[DFT (LDA)] Ge2TiCl8 (C2/m): formation energy per atom = -1.44 eV per atom
[DFT-r2SCAN] δ-UO3: formation energy per atom = -3.22 eV per atom; vs measured: formation enthalpy -1214.2 kJ/mol (δ, 298 K)
[DFT-r2SCAN] AgCd2AlS4 (Aem2): formation energy per atom = -0.82 eV per atom
[DFT-r2SCAN] MoMgSr2O6 (Fm-3m): formation energy per atom = -2.89 eV per atom
[r2SCANh] aragonite-type SrCO3: formation energy per atom = -2.48 eV per atom; vs measured: formation enthalpy -1218.4 kJ/mol, or -2.5255 eV/atom (298 K)
[r2SCAN+rVV10] C8H6Br2O (P212121): formation energy per atom = -0.10 eV per atom
[vdW-DF2] AlI3 (P21/c): formation energy per atom = -0.74 eV per atom; vs measured: formation enthalpy -72.8 kcal/mol (298 K)
[DFT-r2SCAN] La2ScS3 (P-3m1): formation energy per atom = -2.29 eV per atom